DFT results

compound & symmetry & method & remark & result \\
\hline
Mg2ZrO4 & Pbam & SOGGA & - & volume of the conventional unit cell (Z = 2) 158.9 Å³ \\
CdSn3 & I4/mmm & r2SCAN meta-GGA & - & volume of the conventional unit cell 210.1 Å³; number of atoms in the cell 8 \\
AuGeSc & F-43m & GGA-PBEsol & - & volume of the conventional unit cell 237.3 Å³; number of atoms in the cell 12; volume per atom 19.78 Å³ \\
ThNiSi2 & Cmcm & r2SCAN meta-GGA & - & volume of the conventional unit cell (Z = 4) 277.0 Å³ \\
LaN5Sr3W & P21/c & r2SCAN meta-GGA & - & volume of the conventional unit cell 728.0 Å³; number of atoms in the cell 40 \\
AgCdNaO4Sn & I-4 & SevenNet-l3i5 (machine-learned potential) & - & volume of the conventional unit cell 268.4 Å³; number of atoms in the cell 16 \\
Zn2Cd2SSe2Te & Amm2 & vdW-DF-C09 & - & volume of the conventional unit cell 419.5 Å³; number of atoms in the cell 16; volume per atom 26.22 Å³ \\
AlBa6BiSb & P-6 & SevenNet-0 (machine-learned potential) & doubtful: it relaxed to a cell whose proportions differ from the given one's by over 8% & volume of the conventional unit cell 394.1 Å³; number of atoms in the cell 9; volume per atom 43.79 Å³ \\
MoNb4TaW6 & I4/mmm & HISS+SOC & - & volume of the conventional unit cell 394.7 Å³; number of atoms in the cell 24 \\
L21 AlCo2Zr & - & OFR2 & - & volume of the conventional unit cell (Z = 4) 216.6 Å³ \\
TaP2 & P6/mmm & SCAN & - & volume of the conventional unit cell (3 atoms) 43.35 Å³ \\
Mg23O24Sr & Fmmm & HSE06 hybrid DFT & - & volume of the conventional unit cell (192 atoms) 1851 Å³ \\
HfTaC2 & R-3m & GGA-PBEsol & - & volume of the conventional unit cell (hexagonal axes) 138.2 Å³; number of formula units Z 3 \\
Mg2NiZn3 & R-3m & r2SCAN meta-GGA & - & volume of the conventional unit cell (hexagonal axes) 268.7 Å³; number of formula units Z 3; volume per atom 14.93 Å³ \\
T′-La2O4Pd & I4/mmm & r2SCAN meta-GGA & - & volume of the conventional unit cell (14 atoms) 207.9 Å³; volume per atom 14.85 Å³ \\
CaO8Ta4 & Cm & r2SCAN meta-GGA & - & volume of the conventional unit cell (Z = 6) 950.0 Å³ \\
As2Cl2GeSi & C2 & PBE+D3(BJ) & - & volume of the conventional unit cell 352.1 Å³; number of formula units Z 2; volume per atom 29.34 Å³ \\
GeTi & P63/mmc & PET-MAD-S 1.6 (machine-learned potential) & - & volume of the conventional unit cell (Z = 2) 71.41 Å³; volume per atom 17.85 Å³ \\
ZrHf4Co & P4/mmm & HSE06 hybrid DFT & - & volume of the conventional unit cell (6 atoms) 121.8 Å³; volume per atom 20.30 Å³ \\
FeGaLiTi & F-43m & r2SCAN meta-GGA & - & volume of the conventional unit cell 218.1 Å³; number of formula units Z 4 \\
BaLi9Zn3 & C2/m & r2SCAN meta-GGA & - & volume of the conventional unit cell 531.7 Å³; number of atoms in the cell 26 \\
YRhGaSb3 & P4/nmm & r²SCAN+rVV10 & - & volume of the conventional unit cell 285.4 Å³; number of formula units Z 2 \\
Mo4NiRh3Ti8 & Pm-3m & r2SCAN meta-GGA & - & volume of the conventional unit cell 238.0 Å³; number of atoms in the cell 16 \\
B5N6Sb & P-6m2 & PBE+D3(BJ) & - & volume of the conventional unit cell (12 atoms) 132.4 Å³; volume per atom 11.04 Å³ \\